Simulation summary

compound, space group, method, result
CsCl-type ScAg, -, DFT-PBE, volume of the unit cell (Z = 1) 40.43 Å³
tetragonal barium metatitanate, "P4mm, tetragonal", DFT-r2SCAN, volume of the unit cell (5 atoms) 64.90 Å³